DFT results

Formula; Space group; Functional; Remark; Net magnetic moment [μB/formula unit]
Co3Hf3Sb2Sn; Imm2; r2SCAN; the magnetic order is undecided; 0.00